At the r²SCAN+rVV10 level, Y2TeSe2 [Immm] shows a me* along a of 0.21 mₑ, an electron m* (∥ c) of 0.59 mₑ and a b-axis electron effective mass of 1.3 mₑ.
According to r2SCAN meta-GGA, wolframite-type magnesium wolframate has a lattice contribution to the thermal conductivity along a at room temperature (Boltzmann transport, r2SCAN functional) of 6.90 W/(m K), a r2SCAN lattice thermal conductivity κL in the b direction at room temperature from the phonon Boltzmann equation of 5.29 W/(m K), a lattice thermal conductivity κL in the c direction at room temperature from the phonon BTE with the r2SCAN functional of 10.20 W/(m K), a cutoff MFP giving half of the total lattice thermal conductivity at room temperature by the BTE with the r2SCAN meta-GGA of 30.0 nm, a r2SCAN-BTE orientationally averaged lattice thermal conductivity at room temperature in the isotopically pure limit of 7.54 W/(m K) and a relative weight of four-phonon processes in the scattering of heat-conducting phonons at room temperature (r2SCAN Boltzmann transport) of 4.4 %.